{"compound": "Rb2PtTe2", "space_group": "Immm", "method": "r2SCAN+rVV10", "phonon entropy at 50 K [J/(mol K)]": 51.5, "phonon entropy at 100 K [J/(mol K)]": 114.5, "phonon entropy at 200 K [J/(mol K)]": 193.0, "phonon entropy at 298 K [J/(mol K)]": 241.0, "phonon entropy at 600 K [J/(mol K)]": 327.5, "phonon entropy at 1000 K [J/(mol K)]": 391.0}
{"compound": "SrLa4P5 (strontium lanthanum phosphide)", "space_group": "Immm", "method": "r2SCAN+rVV10", "energy above the hull (EAH) [meV/atom]": 77, "E_coh [eV atom⁻¹]": 5.29, "density of states at the Fermi level [per eV per atom]": 0.67, "γ_band [mJ/(mol K²)]": 15.8, "theoretical density [g/cm3]": 4.74}
{"compound": "Y2NiZnSi2", "space_group": "Pmm2", "method": "PBEsol+DMFT", "electronic specific heat coefficient [mJ/(mol K²)]": 8.646}
{"compound": "Ca6Ag2N (calcium silver nitride)", "space_group": "P21/c", "method": "r2SCAN meta-GGA", "energy above the hull (EAH) [meV/atom]": 3, "E_coh [eV atom⁻¹]": 3.01, "density of states at the Fermi level [per eV per atom]": 0.47, "γ_band [mJ/(mol K²)]": 9.99, "theoretical density [g/cm3]": 3.07}
{"compound": "Nb4C2PS", "space_group": "P-6m2", "method": "r2SCAN meta-GGA", "energy above the hull (EAH) [meV/atom]": 30, "E_coh [eV atom⁻¹]": 6.82, "density of states at the Fermi level [per eV per atom]": 0.37, "γ_band [mJ/(mol K²)]": 6.96, "theoretical density [g/cm3]": 6.93}
{"compound": "Ce2NpN2Se2", "space_group": "C2/m", "method": "r2SCAN meta-GGA", "energy above the hull (EAH) [meV/atom]": 0.0, "E_coh [eV atom⁻¹]": 5.84, "density of states at the Fermi level [per eV per atom]": 0.10, "γ_band [mJ/(mol K²)]": 1.68, "theoretical density [g/cm3]": 7.64, "SOC-corrected formation energy [eV atom⁻¹]": -1.983}
{"compound": "Sc3Se2S2", "space_group": "C2/m", "method": "r2SCAN+rVV10, harmonic, at constant volume", "constant-volume heat capacity at 298 K (r2SCAN, harmonic approximation) [J/(mol K)]": 160.3}
{"compound": "CrWN2 (chromium tungsten nitride)", "space_group": "Amm2", "method": "r2SCAN meta-GGA", "energy above the hull (EAH) [meV/atom]": 46, "E_coh [eV atom⁻¹]": 5.88, "density of states at the Fermi level [per eV per atom]": 0.02, "γ_band [mJ/(mol K²)]": 0.20, "theoretical density [g/cm3]": 10.77, "SOC-corrected formation energy [eV atom⁻¹]": -0.608}
{"compound": "TaNb2Al", "space_group": "P4/mmm", "system": "(110) surface, 11.9 Å film", "method": "PBEsol+DMFT", "electronic specific heat coefficient [mJ/(mol K²)]": 9.360}
{"compound": "Li2MgNiO4 (lithium magnesium nickel oxide)", "space_group": "P2/c", "method": "r2SCAN, harmonic, at constant volume", "constant-volume heat capacity at 298 K (r2SCAN, harmonic approximation) [J/(mol K)]": 142.4}
{"compound": "Ta-Nb-Rh-Ir compound TaNbRhIr", "space_group": "I-4m2", "method": "r2SCAN meta-GGA", "energy above the hull (EAH) [meV/atom]": 39, "E_coh [eV atom⁻¹]": 7.30, "density of states at the Fermi level [per eV per atom]": 0.68, "γ_band [mJ/(mol K²)]": 6.36, "theoretical density [g/cm3]": 15.02, "SOC-corrected formation energy [eV atom⁻¹]": -0.564}
{"compound": "bismuth diselenide (BiSe2)", "space_group": "C2/m", "method": "r2SCAN+rVV10", "constant-volume heat capacity (Cv, 50 K) [J/(mol K)]": 38.1, "constant-volume heat capacity (Cv, 100 K) [J/(mol K)]": 59.1, "constant-volume heat capacity (Cv, 200 K) [J/(mol K)]": 69.9, "constant-volume heat capacity (Cv, 298 K) [J/(mol K)]": 72.6, "constant-volume heat capacity (Cv, 600 K) [J/(mol K)]": 74.4, "constant-volume heat capacity (Cv, 1000 K) [J/(mol K)]": 74.7}
{"compound": "Ba3Ag2Si4", "space_group": "C2/m", "method": "r2SCAN meta-GGA", "energy above the hull (EAH) [meV/atom]": 67, "E_coh [eV atom⁻¹]": 3.82, "density of states at the Fermi level [per eV per atom]": 0.55, "γ_band [mJ/(mol K²)]": 11.70, "theoretical density [g/cm3]": 5.01}
{"compound": "V4Co5Sb5 (vanadium cobalt antimonide)", "space_group": "I-4", "method": "r2SCAN meta-GGA", "constant-volume heat capacity (Cv, 50 K) [J/(mol K)]": 62, "constant-volume heat capacity (Cv, 100 K) [J/(mol K)]": 175, "constant-volume heat capacity (Cv, 200 K) [J/(mol K)]": 284, "constant-volume heat capacity (Cv, 298 K) [J/(mol K)]": 318, "constant-volume heat capacity (Cv, 600 K) [J/(mol K)]": 340, "constant-volume heat capacity (Cv, 1000 K) [J/(mol K)]": 346}
{"compound": "BaY3(BO3)4", "space_group": "R32", "method": "r2SCAN meta-GGA", "constant-volume heat capacity (Cv, 50 K) [J/(mol K)]": 72, "constant-volume heat capacity (Cv, 100 K) [J/(mol K)]": 166, "constant-volume heat capacity (Cv, 200 K) [J/(mol K)]": 276, "constant-volume heat capacity (Cv, 298 K) [J/(mol K)]": 340, "constant-volume heat capacity (Cv, 600 K) [J/(mol K)]": 432, "constant-volume heat capacity (Cv, 1000 K) [J/(mol K)]": 470}
{"compound": "Ti9In2Ga", "space_group": "P4/mmm", "method": "r2SCAN meta-GGA", "energy above the hull (EAH) [meV/atom]": 15, "E_coh [eV atom⁻¹]": 4.38, "density of states at the Fermi level [per eV per atom]": 0.62, "γ_band [mJ/(mol K²)]": 17.6, "theoretical density [g/cm3]": 5.59}
{"compound": "zinc-blende gallium nitride (GaN)", "method": "r2SCAN meta-GGA", "constant-volume heat capacity (Cv, 50 K) [J/(mol K)]": 3.6, "constant-volume heat capacity (Cv, 100 K) [J/(mol K)]": 12.8, "constant-volume heat capacity (Cv, 200 K) [J/(mol K)]": 26.0, "constant-volume heat capacity (Cv, 298 K) [J/(mol K)]": 34.8, "constant-volume heat capacity (Cv, 600 K) [J/(mol K)]": 45.0, "constant-volume heat capacity (Cv, 1000 K) [J/(mol K)]": 48.0, "experiment": "GaN (P63mc): heat capacity = 36 J/(mol K)"}
{"compound": "U6Fe16Si7C", "space_group": "Fm-3m", "method": "r2SCAN meta-GGA", "energy above the hull (EAH) [meV/atom]": 50, "E_coh [eV atom⁻¹]": 5.15, "density of states at the Fermi level [per eV per atom]": 0.87, "γ_band [mJ/(mol K²)]": 61.2, "theoretical density [g/cm3]": 9.96, "SOC-corrected formation energy [eV atom⁻¹]": -0.261}
{"compound": "Sr3PdP4 (strontium palladium phosphide)", "space_group": "Immm", "method": "r2SCAN meta-GGA", "energy above the hull (EAH) [meV/atom]": 38, "E_coh [eV atom⁻¹]": 3.95, "density of states at the Fermi level [per eV per atom]": 0.19, "γ_band [mJ/(mol K²)]": 3.52, "theoretical density [g/cm3]": 4.16}
{"compound": "Mn2C (manganese carbide)", "space_group": "Pnnm", "method": "r2SCAN meta-GGA", "constant-volume heat capacity (Cv, 50 K) [J/(mol K)]": 7.2, "constant-volume heat capacity (Cv, 100 K) [J/(mol K)]": 25.2, "constant-volume heat capacity (Cv, 200 K) [J/(mol K)]": 47.4, "constant-volume heat capacity (Cv, 298 K) [J/(mol K)]": 58.5, "constant-volume heat capacity (Cv, 600 K) [J/(mol K)]": 69.9, "constant-volume heat capacity (Cv, 1000 K) [J/(mol K)]": 72.9}
{"compound": "TiMnGe (titanium manganese germanide)", "space_group": "Pnma", "method": "r2SCAN meta-GGA", "energy above the hull (EAH) [meV/atom]": 30, "E_coh [eV atom⁻¹]": 4.48, "density of states at the Fermi level [per eV per atom]": 0.22, "γ_band [mJ/(mol K²)]": 1.56, "theoretical density [g/cm3]": 6.42}
{"compound": "Zr6MoW3", "space_group": "Amm2", "method": "PBEsol+DMFT", "electronic specific heat coefficient [mJ/(mol K²)]": 35.19}
{"compound": "Sc-Fe-Ga compound Sc2Fe2Ga", "space_group": "Immm", "method": "r2SCAN meta-GGA", "energy above the hull (EAH) [meV/atom]": 180, "E_coh [eV atom⁻¹]": 4.24, "density of states at the Fermi level [per eV per atom]": 0.64, "γ_band [mJ/(mol K²)]": 7.55, "theoretical density [g/cm3]": 5.39}
{"compound": "Sr4La4Al6WSiO24", "space_group": "R3", "method": "r2SCAN, harmonic", "ratio of upper to lower edge energy of the lowest-energy phonon gap with the r2SCAN meta-GGA (taken as 1 if gapless)": 1.01, "zero-point vibrational energy (ZPVE) from the r2SCAN meta-GGA [meV/atom]": 69.3, "harmonic vibrational entropy at 298 K from r2SCAN [J/(mol K)]": 732}
{"compound": "CaMn8S16 (calcium manganese sulfide)", "space_group": "P-3m1", "method": "r2SCAN+rVV10", "constant-volume heat capacity (Cv, 50 K) [J/(mol K)]": 92, "constant-volume heat capacity (Cv, 100 K) [J/(mol K)]": 288, "constant-volume heat capacity (Cv, 200 K) [J/(mol K)]": 492, "constant-volume heat capacity (Cv, 298 K) [J/(mol K)]": 558, "constant-volume heat capacity (Cv, 600 K) [J/(mol K)]": 608, "constant-volume heat capacity (Cv, 1000 K) [J/(mol K)]": 618}
{"compound": "Cu2RhSe4 (copper rhodium selenide)", "space_group": "P2/m", "method": "PBEsol+DMFT", "electronic specific heat coefficient [mJ/(mol K²)]": 9.184}
{"compound": "TiNb5C6 (titanium niobium carbide)", "space_group": "C2/m", "method": "r2SCAN meta-GGA", "energy above the hull (EAH) [meV/atom]": 0.0, "E_coh [eV atom⁻¹]": 7.59, "density of states at the Fermi level [per eV per atom]": 0.35, "γ_band [mJ/(mol K²)]": 9.7, "theoretical density [g/cm3]": 7.30}
{"compound": "RbAu(IO3)4", "space_group": "C2", "method": "r2SCAN meta-GGA", "constant-volume heat capacity (Cv, 50 K) [J/(mol K)]": 106, "constant-volume heat capacity (Cv, 100 K) [J/(mol K)]": 194, "constant-volume heat capacity (Cv, 200 K) [J/(mol K)]": 293, "constant-volume heat capacity (Cv, 298 K) [J/(mol K)]": 349, "constant-volume heat capacity (Cv, 600 K) [J/(mol K)]": 416, "constant-volume heat capacity (Cv, 1000 K) [J/(mol K)]": 436}
{"compound": "LiMoPO", "space_group": "Pmma", "system": "+2.4% biaxial strain in the (100) plane, other dimensions held", "method": "PBEsol+DMFT", "electronic specific heat coefficient [mJ/(mol K²)]": 11.764}
{"compound": "La4Ga2N (lanthanum gallium nitride)", "space_group": "I4/mmm", "method": "r2SCAN meta-GGA", "energy above the hull (EAH) [meV/atom]": 81, "E_coh [eV atom⁻¹]": 4.54, "density of states at the Fermi level [per eV per atom]": 0.60, "γ_band [mJ/(mol K²)]": 9.94, "theoretical density [g/cm3]": 5.97}
{"compound": "LaSn3", "space_group": "R-3m", "system": "spin-orbit: if heavy", "method": "Eliashberg theory (on r2SCAN's linear response, with PBEsol's spin-orbit correction)", "r2SCAN-based isotropic Migdal–Eliashberg critical temperature corrected for spin-orbit interaction where applicable [K]": 3.1, "r2SCAN superconducting critical temperature from the anisotropic Eliashberg equations with any spin–orbit coupling (SOC) correction applied [K]": 3.1, "r2SCAN electron-phonon coupling constant λ including any spin-orbit correction": 0.79, "ω_log (r2SCAN, with any SOC correction) [meV]": 7.7, "Sommerfeld coefficient γ (r2SCAN, SOC-corrected where applicable) [mJ/(mol K²)]": 8.48, "clean-limit λL (r2SCAN, SOC-corrected where applicable) [nm]": 61, "experiment": "LaSn3 (Pm-3m): Sommerfeld coefficient = 11.6 mJ/(mol K²)"}
{"compound": "MoGeO2", "space_group": "R-3m", "system": "-3% uniaxial strain along [11-20], other dimensions held", "method": "PBEsol+DMFT", "electronic specific heat coefficient [mJ/(mol K²)]": 3.136}